crystal & space group & method & remark & result \\
\hline
Nb8Pd & Fmmm & PET-OMAD-S (machine-learned potential) & - & cell volume V (36 atoms) 619.8 Å³ \\
orthorhombic W$_{3}$MoTe$_{8}$ & #25 & rev-vdW-DF2 & - & cell volume V (12 atoms) 305.3 Å³; volume per atom 25.44 Å³ \\
CdSnSbAs & Cc & r2SCAN+rVV10 & - & cell volume V (Z = 4) 496.6 Å³ \\
La2Mn3AuSi4 & P-4m2 & LDA & - & cell volume V (Z = 1) 167.1 Å³ \\
SnGeSeTe & Pmm2 & PBEsol & - & cell volume V 109.3 Å³; number of formula units Z 1 \\
tetragonal NaZn$_{2}$AlTe$_{4}$ & #121 & rev-vdW-DF2 & - & cell volume V (16 atoms) 512.3 Å³; volume per atom 32.02 Å³ \\
NaAgTe & Pnma & PBE & - & cell volume V 309.8 Å³; number of formula units Z 4 \\
trigonal Mn$_{7}$As$_{8}$ & #164 & r2SCAN & - & cell volume V (15 atoms) 267.4 Å³ \\
tetragonal SrRu$_{2}$SiGe & #107 & PBEsol & doubtful: it relaxed to a cell whose proportions differ from the given one's by over 8% & cell volume V 182.1 Å³; number of formula units Z 2 \\
half-Heusler ZrCoSb & - & PBE0 & - & cell volume V 219.0 Å³; number of formula units Z 4 \\
monoclinic BaSb$_{2}$ & #11 & r2SCAN+rVV10 & - & cell volume V (Z = 2) 211.7 Å³ \\
hexagonal YAl$_{3}$Ge$_{3}$ & #186 & r2SCAN & - & cell volume V 302.7 Å³; number of formula units Z 2; volume per atom 21.62 Å³ \\
rhombohedral manganese(II) telluride & #166 & r2SCAN & - & cell volume V (hexagonal axes) 148.4 Å³; number of formula units Z 3; volume per atom 24.73 Å³ \\
monoclinic CoNi$_{2}$Cu$_{3}$ & #8 & PBEsol & - & cell volume V (Z = 2) 131.2 Å³ \\
triclinic Al$_{6}$B$_{2}$N$_{2}$AsP$_{5}$ & #1 & PET-OMat-S (machine-learned potential) & - & cell volume V 257.3 Å³; number of formula units Z 1; volume per atom 16.08 Å³ \\
CaC2-type lutetium dicarbide & #139 & r2SCAN & - & cell volume V (Z = 2) 77.70 Å³; volume per atom 12.95 Å³ \\